With GGA-PBEsol, we obtain for CoCu (Cmmm) (remark: another spin order may be lower) a net magnetisation per formula unit of 1.64 Bohr magnetons. With TASK, we obtain for CrFCl₂ (Immm) (remark: other calculations of this phase find no net moment) a net magnetisation per formula unit of 3.0 Bohr magnetons. With r²SCAN, we obtain for V₃Cr₂OsSi₂ (P4̄m2) a net magnetisation per formula unit of 4.86 Bohr magnetons. Calculations on Ir₂Co₂PbGeO₁₂ (P31m) with MS1 yield a net magnetisation per formula unit of 0.00 Bohr magnetons. Calculations on Sc₅Hf₆B₁₀C₆ (P3̄m1) with r2SCAN+rVV10 yield a net magnetisation per formula unit of 0.00 Bohr magnetons. With GGA-PBE, we obtain for ZrMn6Ge6 (P6/mmm) (remark: other calculations of this phase find no net moment) a net magnetisation per formula unit of 12.10 Bohr magnetons. Calculations on CeOs4P12 (Im-3) with BEEF-vdW yield a net magnetisation per formula unit of 0.00 Bohr magnetons. Calculations on NiHfO₃ (R3̄) with r2SCAN+U yield a net magnetisation per formula unit of 0.00 Bohr magnetons. Calculations on NaAg₂BiCl₆ (R3̄) with r2SCAN+rVV10 yield a net magnetisation per formula unit of 0.00 Bohr magnetons. Calculations on In₂WO₅(O₂) (P2₁/c) with r2SCAN+rVV10 yield a net magnetisation per formula unit of 0.00 Bohr magnetons. Calculations on YAl₃C₃ (P3̄1m) with r²SCAN yield a net magnetisation per formula unit of 0.00 Bohr magnetons. Calculations on TiMoB3 (Cmcm) with r²SCAN yield a net magnetisation per formula unit of 0.00 Bohr magnetons.